Simulation summary

Compound  Space group  Case  Functional  Average volume per atom [Å³/atom]
orthorhombic AlY  #63  -  r2SCAN meta-GGA  25.6
MoP2  C2/m  at 9 GPa  DFT-LDA  13.6
V2WRu  Fm-3m  at 3 GPa  SG4  13.5
orthorhombic PdCa2O4  #65  -  vdW-DF3-opt1  14.1
monoclinic AuSrBaO3  #12  -  r2SCAN meta-GGA  17.2
monoclinic SnSi4O9  #5  at p = 4.5 GPa  r2SCAN+rVV10  10.7
HfZr2S2Se4  P3m1  +0.75% biaxial strain in the (0001) plane  PET-OMAD-S+D3(BJ) (machine-learned potential)  22.0
TaPdPt  Ama2  -  r2SCAN meta-GGA  16.0
orthorhombic SnNiLa  #62  -  r2SCAN+rVV10  22.0
hexagonal AlTiB4  #191  superlattice with a 1 + 1 repeat  r2SCAN meta-GGA  8.5
rhombohedral Rb3SbF6  #146  -  PET-MAD-S 1.6 (machine-learned potential)  20.5
trigonal Ga2Au2ScCa  #164  at p = 4 GPa  r2SCAN meta-GGA  19.1